Simulation summary

Compound & Space group & System & Theory & Third-order anharmonic force in classically sampled thermal configurations as a percent of the harmonic force & Percent 4-phonon contribution to τ⁻¹ of heat-carrying phonons & Tunnelling contribution as a percentage of thermal conductivity \\
\hline
Sr3TeS2 & P-3m1 & at 300 K & r2SCAN+rVV10 & 19 & 8 & 2 \\
CsC$_{10}$ & Im$\bar{3}$, cubic & T = 600 K & r²SCAN & 13 & 10 & 48 \\
CeKSe$_{4}$ & P4/nbm, tetragonal & T = 300 K & r2SCAN+rVV10 & 22 & 8 & 8 \\
Ta$_{2}$InBiO$_{8}$ & P$\bar{1}$, triclinic & T = 600 K & r²SCAN & 20 & 22 & 54 \\